Hf5Sb9 [P4/n] by r2SCAN → states at Fermi level with spin-orbit coupling 0.34 per eV per atom
Y11Ir4In9 [Cmmm] by r2SCAN → states at Fermi level with spin-orbit coupling 0.50 per eV per atom
tetragonal Ag1 Au1 Hf1 [P4/mmm] by r2SCAN → states at Fermi level with spin-orbit coupling 0.36 per eV per atom
monoclinic ordered Y3SiTe1.5Se0.5 [C2/m] by r2SCAN+rVV10 → states at Fermi level with spin-orbit coupling 0.35 per eV per atom
cubic Ba4 O12 Sn3 Sr1 [Im-3m] by r2SCAN → states at Fermi level with spin-orbit coupling 0.53 per eV per atom
Nb6NiSn2 [P-62m] by r2SCAN → states at Fermi level with spin-orbit coupling 0.60 per eV per atom
La2Pt3AgZn4 [P-4m2] by r2SCAN → states at Fermi level with spin-orbit coupling 0.55 per eV per atom
trigonal Al1 Co8 Ta3 [P3m1] by r2SCAN → states at Fermi level with spin-orbit coupling 1.08 per eV per atom, cohesive energy with spin-orbit coupling 5.40 eV/atom
cubic Ag1 Pt2 Sn1 [Fm-3m] by r2SCAN → states at Fermi level with spin-orbit coupling 0.39 per eV per atom
monoclinic Am2 Cl1 F6 [C2/m] by r2SCAN → states at Fermi level with spin-orbit coupling 0.72 per eV per atom
RbRhNpS3 [P21/m] by r2SCAN+rVV10 → states at Fermi level with spin-orbit coupling 0.40 per eV per atom
orthorhombic Au1 Ga4 Pt1 Sr2 [Amm2] by r2SCAN → states at Fermi level with spin-orbit coupling 0.39 per eV per atom
Pd5RhTe12 [C2/m] by r2SCAN+rVV10 → states at Fermi level with spin-orbit coupling 0.39 per eV per atom
orthorhombic Ir3 La3 Zn2 [Cmcm] by r2SCAN → states at Fermi level with spin-orbit coupling 0.56 per eV per atom, cohesive energy with spin-orbit coupling 4.83 eV/atom
rhombohedral Ca3 Pt8 Sb1 [R3m] by r2SCAN → states at Fermi level with spin-orbit coupling 0.53 per eV per atom
FeAlAm3S7 [P63] by r2SCAN → states at Fermi level with spin-orbit coupling 0.82 per eV per atom
hexagonal Ag2 Bi1 S6 V3 [P-62m] by r2SCAN → states at Fermi level with spin-orbit coupling 0.42 per eV per atom
orthorhombic Mg2 Pt5 Rh1 [Pbam] by r2SCAN → states at Fermi level with spin-orbit coupling 0.81 per eV per atom, cohesive energy with spin-orbit coupling 4.85 eV/atom
rhombohedral K2 O12 Os3 Pa1 [R-3m] by r2SCAN → states at Fermi level with spin-orbit coupling 0.43 per eV per atom
hexagonal Al2 I1 La2 [P6_3/mmc] by r2SCAN+rVV10 → states at Fermi level with spin-orbit coupling 0.36 per eV per atom
orthorhombic Co1 Nb1 Pt1 V1 [Pmmm] by r2SCAN → states at Fermi level with spin-orbit coupling 0.63 per eV per atom, cohesive energy with spin-orbit coupling 5.54 eV/atom
orthorhombic N1 Sc4 Si1 Sn1 [Cmcm] by r2SCAN → states at Fermi level with spin-orbit coupling 0.76 per eV per atom
monoclinic Au3 In2 Sn2 [C2/m] by r2SCAN → states at Fermi level with spin-orbit coupling 0.36 per eV per atom
Cs2InAmI6 [Fm-3m] by r2SCAN+rVV10 → states at Fermi level with spin-orbit coupling 0.54 per eV per atom